We ran hybrid DFT (HSE06) on rhombohedral RbNaAl$_2$Cl$_8$ [R$\bar{3}$, No. 148] and found that its calculated energy band gap is 6.92 eV.